Simulation summary

Na₃TiV₂O₆ (No. 12) was studied in r2SCAN+U, where its average volume per atom equals 10.6 Å^3/atom.
Sc₈Zr₂In (No. 12) was studied in r2SCAN meta-GGA, where its Sc 3d PDOS per atom integrated over occupied states equals 1.8, its DOS-weighted average of E − EF over occupied Sc 3d states equals -0.97 eV, its Zr 4d PDOS per atom integrated over occupied states equals 3.3, its DOS-weighted average of E − EF over occupied Zr 4d states equals -1.05 eV, its In 5s PDOS per atom integrated over occupied states equals 1.3 and its DOS-weighted average of E − EF over occupied In 5s states equals -5.76 eV.
Within HSE06 hybrid DFT, the complex formed by the oxygen self-interstitial and the oxygen self-interstitial in alpha-alumina (No. 167) is found to have an E(+2/+1) - E_VBM of 0.96 eV, an E_CBM - E(+2/+1) of 7.15 eV, an E(+1/0) - E_VBM of 1.37 eV, an E_CBM - E(+1/0) of 6.74 eV, an E(0/-2) - E_VBM of 4.06 eV and an E_CBM - E(0/-2) of 4.04 eV.
Within r2SCAN meta-GGA, YMgAu₄Ga₂ (No. 166) is found to have an elastic shear modulus of 24.0 GPa, a Young modulus of 66.4 GPa, a Poisson's ratio of 0.39, a density of 11.6 g/cm3, a B of 93.0 GPa and a universal anisotropy of 1.7.
Within r2SCAN meta-GGA, BiRuO₃F₂ (No. 15) is found to have an average volume per atom of 14.0 Å^3/atom.
non-crystalline Sb₄₀Se₆₀ was studied in r2SCAN+rVV10 (remark: a learned potential made the glass), where its electronic contribution to the dielectric constant equals 10.4 and its ε(0) equals 28.9.
A nitrogen-for-oxygen substitution in Ba₂Y₂O₅ (No. 12) (Wyckoff 4i, x = 0.34, y = 0, z = 0.62, growth conditions giving the defect its lowest formation energy) was studied in r2SCAN with HSE06 band edges, where its ΔEf(q = +1) with the Fermi energy at the VBM equals 1.07 eV, its ΔEf(q = 0) with the Fermi energy at the VBM equals 1.97 eV and its ΔEf(q = -1) with the Fermi energy at the VBM equals 3.80 eV.
Hf₂TiAuN (No. 123) was studied in r2SCAN meta-GGA, where its electronic density of states N(EF) with SO coupling equals 0.41 per eV per atom.
Within r2SCAN meta-GGA, Zr₂InZn (No. 123) is found to have an average volume per atom of 20.1 Å^3/atom.
Within r2SCAN+rVV10 with HSE06 band edges, the tungsten self-interstitial in 2H-tungsten disulfide (in the growth environment that most promotes this defect) (remark: further charges may be stable) is found to have a ΔEf(q = +4) with the Fermi energy at the VBM of 2.51 eV, a ΔEf(q = +3) with the Fermi energy at the VBM of 2.07 eV, a ΔEf(q = +2) with the Fermi energy at the VBM of 2.01 eV, a ΔEf(q = +1) with the Fermi energy at the VBM of 2.83 eV and a ΔEf(q = 0) with the Fermi energy at the VBM of 3.89 eV.
Within MS1, a sheet of TiCl₂ (titanium dichloride) (No. 42) (1 monolayer) is found to have an E_vac − E_CBM of 3.14 eV.
SrAcFeReO6 (P4/mmm) was studied in r2SCAN+U, where its max. atomic moment equals 3.89 Bohr magnetons, its magnetization equals 0.00 T and its energy of the lowest non-ferromagnetic order relative to the ferromagnetic state equals -323 meV per magnetic atom.
Within BEEF-vdW, Nb2MoNi (Fm-3m) is found to have a bulk modulus B of 194 GPa.
Pd₃P₂S₈ (palladium thiophosphate) (No. 164) (structure from r2SCAN with the rVV10 vdW correction) was studied in G0W0 from PBE, where its computed Eg (direct) equals 2.56 eV.
non-crystalline HfO₂–MgO (57 mol% HfO₂, 43 mol% MgO) was studied in r2SCAN+rVV10 (remark: a learned potential made the glass), where its amorphous limit of thermal conductivity (Cahill–Pohl) at 300 K equals 1.0 W/(m·K), its high-temperature amorphous limit of thermal conductivity (Cahill–Pohl) equals 1.1 W/(m·K), its longitudinal acoustic velocity equals 5.25 km s⁻¹ and its shear-wave velocity VS equals 2.74 km s⁻¹.
SiSn (No. 187) was studied in r2SCAN meta-GGA, where its lowest optical-branch frequency at the BZ center (negative for an imaginary mode) equals 50.83 cm^-1, its lattice thermal conductivity (κxx + κyy + κzz)/3 at 300 K equals 59.62 W/(m·K), its κL perpendicular to c at 300 K equals 64.73 W/(m·K), its lattice contribution to the c-axis thermal conductivity at 300 K equals 49.40 W/(m·K) and its direction-averaged lattice contribution to the thermal conductivity at 300 K with every element isotopically pure equals 69.89 W/(m·K).